Within DFT (r2SCAN), PbFCl-type NdSeF is found to have a mean Bader atomic volume of neodymium of 17.4 Å3, a mean Bader atomic volume of selenium of 28.8 Å3 and a mean Bader atomic volume of fluorine of 12.2 Å3.
Within DFT (r2SCAN), YTi2Co3 in P4/mmm is found to have a mean Bader atomic volume of yttrium of 15.1 Å3, a mean Bader atomic volume of titanium of 10.2 Å3 and a mean Bader atomic volume of cobalt of 18.4 Å3.